When TaNb$_{2}$Te$_{4}$Se$_{2}$ (No. 156) is calculated with r²SCAN+rVV10, the nearest-neighbour bond length d(Ta–Se) is 2.64 angstrom and the nearest-neighbour bond length d(Nb–Te) is 2.79 angstrom.

When ZrPd$_{9}$Au$_{2}$ (No. 123) is calculated with r²SCAN, the nearest-neighbour bond length d(Pd–Au) is 2.79 angstrom, the Pd–Pd nearest-neighbor distance is 2.79 angstrom and the nearest-neighbour bond length d(Zr–Pd) is 2.79 angstrom.